Simulation summary

compound; symmetry; method; result
V3WSe8; Cm; r2SCAN+rVV10; "exfoliation energy 22.3 meV/Å^2; per-atom exfoliation energy 71 meV per atom; monolayer ionization potential 5.85 eV"
As2S3; R-3m, rhombohedral; r2SCAN+rVV10; "exfoliation energy 19.3 meV/Å^2; per-atom exfoliation energy 44 meV per atom; monolayer ionization potential 5.87 eV; monolayer EA 4.70 eV"
Co2TeSe3; C2/m, monoclinic; r2SCAN+rVV10; "exfoliation energy 33.8 meV/Å^2; per-atom exfoliation energy 121 meV per atom; exfoliation energy of the unrelaxed monolayer 46.6 meV/Å^2; N(EF) of the monolayer 0.49 per eV per atom; monolayer WF 5.38 eV"
Ge2Se3; R-3m, rhombohedral; r2SCAN+rVV10; "exfoliation energy 20.7 meV/Å^2; per-atom exfoliation energy 50 meV per atom; exfoliation energy E_exf referenced to a more stable stacking sequence 22.9 meV/Å^2; N(EF) of the monolayer 0.45 per eV per atom; monolayer WF 5.15 eV"
ScTe5; Cmcm, orthorhombic; r2SCAN+rVV10; "exfoliation energy 17.4 meV/Å^2; per-atom exfoliation energy 76 meV per atom; N(EF) of the monolayer 0.23 per eV per atom; monolayer WF 5.29 eV; vertical distance between the top and bottom atoms of a layer 5.80 Å"
Mn(OH)2; P-3m1, trigonal; r2SCAN+U+rVV10; "exfoliation energy 37.7 meV/Å^2; per-atom exfoliation energy 72 meV per atom; monolayer ionization potential 2.98 eV; monolayer EA 1.06 eV"
YBiO2I2; P4mm; r2SCAN+rVV10; "exfoliation energy 17.1 meV/Å^2; per-atom exfoliation energy 45 meV per atom; vacuum level difference between the two sides of the monolayer 0.39 eV"
Cd2Al4Cr3Te12; C2/m, monoclinic; r2SCAN+rVV10; exfoliation energy 15.2 meV/Å^2
Sb2S3; R-3m, rhombohedral; r2SCAN+D4; "exfoliation energy 15.2 meV/Å^2; non-dispersion part of the exfoliation energy 3.61 meV/Å^2"
SrS2O6; R3, rhombohedral; r2SCAN+rVV10; "exfoliation energy 6.9 meV/Å^2; per-atom exfoliation energy 23 meV per atom; monolayer ionization potential 8.36 eV; monolayer EA 1.96 eV"
Mg5O4(OH)2; R-3m, rhombohedral; r2SCAN+rVV10; exfoliation energy 39.9 meV/Å^2
C; R-3m, rhombohedral; r2SCAN+rVV10; "exfoliation energy 20.1 meV/Å^2; per-atom exfoliation energy 52 meV per atom; exfoliation energy E_exf referenced to a more stable stacking sequence 22.4 meV/Å^2; monolayer WF 4.26 eV; vertical distance between the top and bottom atoms of a layer 0 Å"